formula & space group & method & magnetic moment [μB per atom] \\
\hline
MnNi2 & Cmcm & DFT (r2SCAN) & 1.66 \\
orthorhombic LiMo$_2$O$_4$ & Imma, No. 74 & r²SCAN+U+rVV10 & 0.00 \\
Fe6InSi & P-6m2 & MS2 & 1.66 \\
hexagonal TaMn$_2$GeC$_2$ & P6$_3$/mmc, No. 194 & DFT (r2SCAN) & 0.00 \\